Calculated properties

* monoclinic CrKGeSe3 in P2_1/m: r2SCAN+rVV10 total moment μ_tot 3.0 μB per formula unit
* trigonal ZrFe2Sr3O9 in P-3m1: r2SCAN+U total moment μ_tot 8.00 μB per formula unit
* monoclinic VMgSrN3 in P2_1: r2SCAN total moment μ_tot 0.00 μB per formula unit
* Ba6IrO2 in C2/c: r2SCAN+rVV10 total moment μ_tot 0.65 μB per formula unit
* MnZrO3 in R3c: r2SCAN+U total moment μ_tot 0.00 μB per formula unit
* CrTe2 in Pa-3: r2SCAN+rVV10 (remark: other calculations of this phase find no net moment) total moment μ_tot 2.86 μB per formula unit
* Sc6O5N in P-3m1: r2SCAN total moment μ_tot 0.00 μB per formula unit
* rhombohedral Mn4SiGe3 in R3: PBE total moment μ_tot 7.66 μB per formula unit